Calculated properties

Q: What does SOGGA give for Ba5 O8 Sr1 Zr1 [Immm, No. 71] (remark: doubtful: it includes the strain energy of another functional's geometry)?
A: The enthalpy of mixing ΔH_mix from the Fm-3m end members Sr6ZrO8 and Ba6ZrO8 is 9.687 meV atom⁻¹.